{"formula": "ZnAlSbTe", "sg": "R3m", "case": "Mg-for-Al substitution", "xc": "r2SCAN+rVV10 with HSE06 band edges", "acceptor level (0/-) above Ev [eV]": 0.05, "acceptor level (0/-) below Ec [eV]": 2.00}
{"formula": "rutile ZnF2", "sg": "P42/mnm", "experiment": "band gap 7.0 eV", "xc": "GW (G0W0@r2SCAN)", "theoretical minimum direct energy gap [eV]": 7.99, "Z factor at the valence band edge": 0.81, "QP renormalization factor Z_CBM": 0.88, "theoretical energy gap including spin-orbit interaction [eV]": 7.98, "theoretical direct band gap with SOC [eV]": 7.98}
{"formula": "CaCo4B", "sg": "P6/mmm", "xc": "r2SCAN", "formation energy [eV atom⁻¹]": -0.04}
{"formula": "Y4Ga2O9", "sg": "Pbcn", "xc": "r2SCAN", "E_above_hull [meV/atom]": 71, "atomization energy per atom [eV atom⁻¹]": 6.42, "calculated density [g/cm^3]": 5.60}